First-principles data

DFT (r2SCAN) gives tetragonal MnAu4Bi (P4/mmm) a quadrupole coupling size (Bi) of 146 MHz and a highest NQR line (Bi) of 24.3 MHz.
DFT (r2SCAN) predicts that orthorhombic CuGe2O5 (Pmma) has a density of 4.59 g/cm³, an energy above competing phases of 70 meV/atom and a cohesive energy of 4.72 eV/atom.
r2SCAN+rVV10 predicts that InF3(01-12) [R-3c] on AlInP2(100) [P-4m2] [zincblende (110)] has a work of separation of 1.41 J/m², a shortest distance across of 1.74 Å and an interface dipole of -0.129 eV.
DFT (r2SCAN) predicts that orthorhombic SrIn2S4 (Cmcm) has a field gradient Vzz (Sr) of 4.33 ×10²¹ V/m², a field gradient's asymmetry (Sr) of 0.41, a quadrupole coupling size (Sr) of 31.9 MHz, a highest NQR line (Sr) of 5.25 MHz, a field gradient Vzz (In) of -13.4 ×10²¹ V/m² and a field gradient's asymmetry (In) of 0.13.
r2SCAN+rVV10 shifted to the HSE06 gap gives Sr4GeTeI2 (P2/m) a calculated onset above band gap of 0.05 eV, an onset of direct absorption at 10 per μm of 1.75 eV, a direct absorption at 589 nm of 15 per μm and an efficiency of an ideal solar cell 0.5 μm thick by direct absorption of 15.7 %.
DFT (r2SCAN) gives trigonal ordered Ba0.5Sr0.5Mg2N2 (P-3m1) a volume of 15.0 Å³ per atom.
DFT (r2SCAN) gives tetragonal MnCo5Ga4 (P4/mmm) a colour CIELAB (L*) of 73, a colour CIELAB (a*) of 2, a colour CIELAB (b*) of 2 and a colour CIELAB (C*) of 3.
DFT (r2SCAN) predicts that tetragonal BaAgZnSn2 (I-4m2) has a mean Bader charge (Ba) of 1.27 e, a mean Bader charge (Ag) of -0.42 e, a mean Bader charge (Zn) of 0.00 e and a mean Bader charge (Sn) of -0.43 e.
r2SCAN+SOC predicts that n-type carriers in tetragonal Ba2InO3F (P4/nmm) has a highest power factor over relaxation time (with a coefficient of at least 100 microvolt per K, 600 K) of 8.5 ×10¹⁰ W/(m K² s).
r2SCAN+U+rVV10 predicts that trigonal TiCl3 (P3_1) has a layer thickness between outermost nuclei of 2.82 Å, a layer spacing in the crystal of 5.85 Å and a shortest contact between layers of 3.62 Å.
HSE06+BSE gives Pb3AsO4F3 (P1) a binding energy of the lowest direct exciton of 0.868 eV, an energy of the lowest bright exciton of 4.140 eV and a refractive index at 589 nm with excitons of 2.096.
r2SCAN+rVV10 predicts that monoclinic Ba4AsSBr2 (P2/m) has an electrons per atom (filled shells, S 3p) of 5.4, a band centre from the Fermi level (filled shells, S 3p) of -3.99 eV, an electrons per atom (filled shells, Br 4p) of 5.8 and a band centre from the Fermi level (filled shells, Br 4p) of -6.11 eV.
DFT (r2SCAN) gives tetragonal K2AgPO4 (I-42m) an energy of formation of -1.94 eV per atom.
r2SCAN+rVV10 gives monoclinic C18H8N4O2 (C2/m) an energy above hull of 273 meV/atom, a cohesive energy of 5.71 eV/atom and a density of 1.71 g/cm³.
PET-OMAD-S (machine-learned potential) gives Ta6AgAu3 (Amm2) a lowest optical phonon at the zone centre (negative if imaginary) of 48.13 cm⁻¹.
hybrid DFT (HSE06) gives the Sb 3d5/2 core level of InAlSb2 (I-42d) a binding energy from the valence band top of 524.64 eV.
r2SCAN with HSE06 band edges gives a magnesium-for-aluminum substitution (Mg_Al) in CuAu-I Ga0.5Al0.5As (in the growth that favours it most) a formation energy with Fermi level at valence band top (charge 0) of 1.25 eV and a formation energy with Fermi level at valence band top (charge -1) of 1.28 eV.
DFT (r2SCAN) gives rhombohedral SrAu4Ga2Al (R-3m) an interband ε2 (0.5 eV) of 50, an interband ε2 (0.75 eV) of 66, an interband ε2 (1 eV) of 55, an interband ε2 (1.25 eV) of 30, an interband ε2 (1.5 eV) of 23 and an interband ε2 (2 eV) of 22.
DFT (r2SCAN) gives tetragonal ScZn2Al (P4/mmm) a mean Bader charge (Sc) of 1.40 e, a mean Bader charge (Zn) of -0.69 e and a mean Bader charge (Al) of -0.03 e.
r2SCAN+rVV10 gives cubic InCr2Te4 (Fd-3m) a nearest neighbours (Cr–Te) of 2.78 Å and a nearest neighbours (In–Te) of 2.83 Å.
DFT (r2SCAN) predicts that Ti4MnCo5 (P4/mmm) (remark: metallic, and in good metals electrons carry most of the heat) has a bulk over shear modulus of 1.73, a longitudinal sound speed of 6.44 km/s, a transverse sound speed of 3.68 km/s, a mean sound speed of 4.09 km/s, a Debye temperature of 517 K and a minimum lattice thermal conductivity of 1.4 W/(m K).
DFT (r2SCAN) predicts that SrPd2P2 (P4/mmm) has an electrons per atom (filled shells, Pd 4d) of 9.3, a band centre from the Fermi level (filled shells, Pd 4d) of -3.46 eV, an electrons per atom (filled shells, P 3p) of 3.8 and a band centre from the Fermi level (filled shells, P 3p) of -4.43 eV.
hybrid DFT (HSE06) gives trigonal Ba3YFe2O9 (P-3m1) a calculated gap of one spin of 2.64 eV.
DFT (r2SCAN) predicts that BiRhF6 (R-3) has an energy above hull of 53 meV/atom, a cohesive energy of 3.78 eV/atom, a density of 6.00 g/cm³ and a formation energy with spin-orbit coupling of -2.087 eV/atom.
hybrid DFT (HSE06) predicts that a disordered solid solution of Pb0.257Sr0.743Te (Fm-3m) has a calculated band gap of 2.83 eV.
hybrid DFT (HSE06) predicts that a sodium antisite on the cadmium site (Na_Cd) in trigonal Na14Cd2O9 (P-3) (remark: further charges may be stable) has a transition level above valence band (0/-1) of 0.91 eV and a transition level below conduction band (0/-1) of 1.97 eV.
r2SCAN+rVV10 with HSE06 band edges predicts that LaAsTe(001) [Pnma] deposited on Ag2BaS2(0001) [P-3m1] has a valence offset (film less substrate) of 1.22 eV and a conduction offset (film less substrate) of -0.313 eV.
DFT (r2SCAN) gives WAs2 (C2/m) (remark: metallic, and in good metals electrons carry most of the heat) an electronic thermal conductivity by Wiedemann Franz at 300 K of 11 W/(m K), a bulk over shear modulus of 1.67, a longitudinal sound speed of 5.14 km/s, a transverse sound speed of 2.96 km/s, a mean sound speed of 3.29 km/s, a Debye temperature of 381 K and a minimum lattice thermal conductivity of 0.93 W/(m K).
DFT (r2SCAN) predicts that Cd in place of Al or Ga at the interface of AlAs on GaAs(001) (0.78×10¹⁴ per cm²) has a segregation energy (from the interior of GaAs) of 0.04 eV and a segregation energy (from the interior of AlAs) of -0.12 eV.
DFT (r2SCAN) gives rhombohedral Pb2ZrSnO6 (R3) a hole mass (harmonic mean over directions) of 1.113 m_e, a shear modulus (Hill average) of 67.11 GPa, a Young's modulus (Hill average) of 169.7 GPa, an energy of mixing from PbSnO3 and PbZrO3 in the R3c structure of -16.10 meV/atom, a Poisson's ratio (Hill average) of 0.264 and a longitudinal speed of sound in a polycrystal of 4.965 km/s.
DFT (r2SCAN) gives a ruthenium-for-cobalt substitution (Ru_Co) (site 1 of 2) in orthorhombic Co2NiCuAl4 (Pmm2) (1 in 8) a lattice constant a of 2.847 Å, a lattice constant b of 4.078 Å, a lattice constant c of 8.203 Å, a mean distance from the doped site to its 8 nearest neighbours of 2.520 Å and a change in volume per atom of 1.218 %.
DFT (r2SCAN) predicts that Hf2Zr6B5AsN4 (P63/mmc) has an energy of formation of -1.36 eV per atom.